r2SCAN meta-GGA predicts that LaMgRh (Pnma) has a bulk modulus B of 71 GPa.
r²SCAN with HSE06 band edges gives Si on the As site (SiAs) in alpha-quartz-type GaAsO4 (P3_121, trigonal) (remark: further charges may be stable) an E(0/−) - E_VBM of 2.52 eV and an E_CBM - E(0/−) of 2.88 eV.
r²SCAN+rVV10 predicts that the titanium disilicide (001) (Fddd)/Pd3B (010) interface has an interface separation energy of 3.54 J/m^2, a minimum interfacial distance of 2.36 Å and a contact potential difference (CPD) of -0.75 eV.
revPBE+D3 gives ErBiW2O9 (Pnma, orthorhombic) an E_f of -2.24 eV/atom.
DFT (PBEsol) predicts that Cu on the In site (CuIn) (4-fold site) in Pt3In7 (Im-3m, cubic) (1/28 substitution) (remark: doubtful) has a substitution energy E_sub of 1.42 eV.
HSE12s gives CaYPt4In2 (P-6m2) a calculated bandgap energy of 0.00 eV.
HSE06 hybrid DFT predicts that Sn substituting for In (site 3 of 5) in In5P2Sb3 (Cm) (1 in 15) (remark: doubtful) has a net μ_spin per cell of 0.000 μB and a maximum local spin moment of 0.000 μB.
r2SCAN meta-GGA predicts that PtSTe (F-43m, cubic) has a volume of 25.2 Å³/atom.
r2SCAN meta-GGA predicts that Pt3Ge5 (C2/m, monoclinic) has a ρ of 10.93 g/cc, an energy above the convex hull of competing phases of 44 meV atom⁻¹, a cohesive energy (E_coh) of 4.89 eV/atom and a DOS at EF of 0.26 per eV per atom.
SOGGA11-X gives MgCaS2 (R-3m, rhombohedral) a calculated bandgap energy of 5.72 eV.
r2SCAN meta-GGA gives Bi2MnTe4 (R-3m, rhombohedral) an isotropic shear modulus of 13.7 GPa, a polycrystalline Young's modulus E of 34.2 GPa, an aggregate Poisson's ratio of 0.249, a C11 of 63.4 GPa, a C12 of 20.6 GPa and a C13 of 11.2 GPa.
r²SCAN+rVV10 gives the (110) face of AgC6F5 (Cmcm, orthorhombic) (F-terminated, with F, C, CF and C beneath, from the bulk band edges) a surface electron affinity χ of 3.43 eV.
r2SCAN meta-GGA predicts that 193Ir Mössbauer spectroscopy of Co5Ir2 (C2/m, monoclinic) has a chemical isomer shift of Ir relative to iridium metal of 0.65 mm/s.
r²SCAN+rVV10 gives K3H2I (P-3m1, trigonal) a CBM effective mass of 0.58 m₀.
r2SCAN meta-GGA predicts that MgAu6Sb (P4/mmm, tetragonal) has a free-carrier plasma energy without interband screening of 5.68 eV, a lowest unscreened intraband plasma energy over electric-field directions of 5.12 eV, a −ε′/ε″ (633 nm) of 1.0, a percentage of solar radiation absorbed by an opaque slab of 28 %, a light transmittance τv of a 10 nm layer of 28 % and a spectral extent of optical hyperbolicity of 0.00 eV.
r²SCAN+U predicts that Mg2MnVO6 (P1, triclinic) has an elastic constant C44 of 75.1 GPa, an elastic constant C55 of 86.8 GPa, an elastic constant C66 of 94.1 GPa, an elastic constant C14 of -6.2 GPa, an elastic constant C15 of -25.9 GPa and an elastic constant C16 of 15.0 GPa.
r²SCAN+rVV10 predicts that C2H6O6P2Pu (P2_1/c, monoclinic) has a dNN(H–C) of 1.09 Å, a dNN(P–O) of 1.53 Å and a dNN(Pu–O) of 2.20 Å.
r2SCAN meta-GGA gives the (12-32) face of Ca3TeO6 (R-3, rhombohedral) a γ_surf of 1.27 J/m^2.
r2SCAN meta-GGA gives AgCm3SnS7 (P63) a mean Bader basin volume V_Bader of Ag of 17.9 Å^3, a Bader basin volume averaged over Cm sites of 19.5 Å^3, a mean Bader basin volume V_Bader of Sn of 16.2 Å^3 and a mean Bader basin volume V_Bader of S of 25.4 Å^3.
r²SCAN+rVV10 gives GeOF2 (Pnna, orthorhombic) a volume of 14.2 Å³/atom.
HSE06 hybrid DFT gives the (10-11) face of rhombohedral perovskite LaCrO3 (terminated by a half layer of LaO, with O beneath, from the bulk band edges) a surface ionization potential of 5.00 eV.
PBE0 gives TbInO3 (P63cm) (remark: 4f levels left out) a calculated smallest direct gap of 4.53 eV.
r2SCAN meta-GGA gives CsRhF6 (R-3, rhombohedral) a separation of the two highest valence bands in the VBM spin channel of 0.52 eV.
r²SCAN+rVV10 gives Y6Te5Se (C2/m, monoclinic) a spectral extent of optical hyperbolicity of 0.00 eV and a mean imaginary dielectric constant ε₂ due to interband transitions at wavelengths of 800 to 2500 nm of 39.
r²SCAN+rVV10 predicts that Ta6CN2 (Pbcn) has an energy released on reaction with solid magnesium of 0.00 eV per Mg atom and a first-step mass gain due to Mg uptake of 0.0 %.
r2SCAN meta-GGA predicts that ScNiGa2 (Cmcm) has a Ga 4p orbital occupancy per atom of 2.4 and a mean energy of the filled gallium 4p states measured from the Fermi level of -3.25 eV.
PET-MAD-S 1.6 (machine-learned potential) gives Li2CuSn (F-43m, cubic) a min. optical phonon freq. at Γ (imag. as negative) of 144.6 cm⁻¹.
r2SCAN meta-GGA gives InGeSb (P213) a ρ of 6.308 g/cc, an avg. NN distance rNN of 2.707 Å, a unit-cell parameter a of 6.880 Å and an average nearest-neighbor distance at the 6-coordinate In site of 2.893 Å.
r2SCAN meta-GGA predicts that FeB-type ZrSi has a r.m.s. velocity on the Fermi surface of 5.01 10⁵ m/s, a plasma frequency ωp along a of 2.85 eV, an ωp,b of 2.82 eV and a c-axis plasma frequency of 2.88 eV.
r2SCAN meta-GGA predicts that Ba8RhCuAu2 (P2/m) has a plasma frequency ωp of 1.96 eV, a r.m.s. Fermi speed of 3.39 ×10⁵ m/s, a bulk resistivity × electron mean free path of 44.9 ×10⁻¹⁶ Ω m², a smallest principal plasma frequency of 1.91 eV, a maximum plasma energy ħω_p of 2.01 eV and a ρλ along the most favorable axis of 42.8 ×10⁻¹⁶ Ω m².
r²SCAN+rVV10 gives a-SiYAlON (29.6 at.% Si, 5.1 at.% Y, 1.8 at.% Al, 51.4 at.% O and 12.1 at.% N) (remark: a learned potential made the glass) an isochoric specific heat capacity from harmonic phonons at 100 K of 0.224 J g⁻¹ K⁻¹, an isochoric specific heat capacity from harmonic phonons at 150 K of 0.359 J g⁻¹ K⁻¹, an isochoric specific heat capacity from harmonic phonons at 200 K of 0.474 J g⁻¹ K⁻¹, an isochoric specific heat capacity from harmonic phonons at 250 K of 0.571 J g⁻¹ K⁻¹, an isochoric specific heat capacity from harmonic phonons at 300 K of 0.651 J g⁻¹ K⁻¹ and an isochoric specific heat capacity from harmonic phonons at 400 K of 0.772 J g⁻¹ K⁻¹.
DFT (PBEsol) predicts that a film, in (110) orientation, of Ca4Al2N (film thickness ~8 Å, plane indexed on the ordered lattice, Mg replacing the outermost Ca atoms) has a work function Φ of 3.39 eV.